Simulation summary

With HSE06+SOC, we obtain for holes in orthorhombic CsLi2(NH2)3 (Cmcm, #63) a highest power factor over relaxation time (300 K) of 7.6 ×10¹⁰ W/(m K² s), a highest power factor over relaxation time (600 K) of 15 ×10¹⁰ W/(m K² s) and a highest power factor over relaxation time (900 K) of 20 ×10¹⁰ W/(m K² s). With HSE06+SOC, we obtain for free carriers (electrons) in schiavinatoite (NbBO4) a highest power factor over relaxation time (300 K) of 19 ×10¹⁰ W/(m K² s), a highest power factor over relaxation time (600 K) of 34 ×10¹⁰ W/(m K² s) and a highest power factor over relaxation time (900 K) of 40 ×10¹⁰ W/(m K² s). Calculations on electrons in Ag2MgSnS4 (I-4) with r2SCAN+SOC yield a highest power factor over relaxation time (300 K) of 1.8 ×10¹⁰ W/(m K² s), a highest power factor over relaxation time (600 K) of 4.8 ×10¹⁰ W/(m K² s) and a highest power factor over relaxation time (900 K) of 8.6 ×10¹⁰ W/(m K² s). Calculations on electrons in Ba2ZrGeO6 (Fm-3m) with r2SCAN+SOC yield a highest power factor over relaxation time (with a coefficient of at least 100 microvolt per K, 300 K) of 16 ×10¹⁰ W/(m K² s). Calculations on free carriers (electrons) in orthorhombic YAlTiO5 (Pbam, #55) with r2SCAN+SOC yield a highest power factor over relaxation time (300 K) of 5.6 ×10¹⁰ W/(m K² s), a highest power factor over relaxation time (600 K) of 11 ×10¹⁰ W/(m K² s) and a highest power factor over relaxation time (900 K) of 13 ×10¹⁰ W/(m K² s). Calculations on holes in SiSe2 (P21/c) with HSE06+SOC yield a highest power factor over relaxation time (300 K) of 11 ×10¹⁰ W/(m K² s), a highest power factor over relaxation time (600 K) of 14 ×10¹⁰ W/(m K² s) and a highest power factor over relaxation time (900 K) of 15 ×10¹⁰ W/(m K² s). Calculations on electrons in CuInP2Se6 (P-31c) with r2SCAN+SOC (remark: The undoped crystal's own electrons and holes change the coefficient by 10 μV/K or more up to 10¹⁸ per cm³ at 600 K and up to 10¹⁹ at 900 K, and the second set's often at heavier doping and lower temperature too. Those values hang on the gap, and on giving electrons and holes the same relaxation time. r2SCAN usually makes a gap too narrow) yield a highest power factor over relaxation time (with a coefficient of at least 100 microvolt per K, 300 K) of 1.9 ×10¹⁰ W/(m K² s) and a highest power factor over relaxation time (with a coefficient of at least 100 microvolt per K, 600 K) of 12 ×10¹⁰ W/(m K² s). Calculations on holes in tetragonal Ga2AlSb3 (I-4m2, #119) with HSE06+SOC yield a highest power factor over relaxation time (300 K) of 4.6 ×10¹⁰ W/(m K² s), a highest power factor over relaxation time (600 K) of 16 ×10¹⁰ W/(m K² s) and a highest power factor over relaxation time (900 K) of 32 ×10¹⁰ W/(m K² s). Calculations on free carriers (electrons) in tetragonal Ruddlesden-Popper Sr3Hf2O7 with HSE06+SOC yield a highest power factor over relaxation time (300 K) of 5.7 ×10¹⁰ W/(m K² s), a highest power factor over relaxation time (600 K) of 15 ×10¹⁰ W/(m K² s) and a highest power factor over relaxation time (900 K) of 32 ×10¹⁰ W/(m K² s). With r2SCAN+SOC, we obtain for holes in monoclinic IrSiS (P21/c, #14) (remark: The undoped crystal's own electrons and holes change the coefficient by 10 μV/K or more up to 10¹⁸ per cm³ at 900 K, and the second set's often at heavier doping and lower temperature too. Those values hang on the gap, and on giving electrons and holes the same relaxation time. r2SCAN usually makes a gap too narrow. HSE06 gives these bands a gap of 1.75 eV) a highest power factor over relaxation time (with a coefficient of at least 100 microvolt per K, 300 K) of 19 ×10¹⁰ W/(m K² s). Calculations on holes in stannite Ag2CdSnSe4 with HSE06+SOC yield a highest power factor over relaxation time (with a coefficient of at least 100 microvolt per K, 300 K) of 7.6 ×10¹⁰ W/(m K² s). Calculations on electrons in C2H3CuN4S (P21/c) with r2SCAN+SOC (remark: The electrons are so heavy that they may hop rather than move in bands, which the calculation assumes) yield a highest power factor over relaxation time (300 K) of 7.6 ×10¹⁰ W/(m K² s), a highest power factor over relaxation time (600 K) of 9.2 ×10¹⁰ W/(m K² s) and a highest power factor over relaxation time (900 K) of 8.6 ×10¹⁰ W/(m K² s).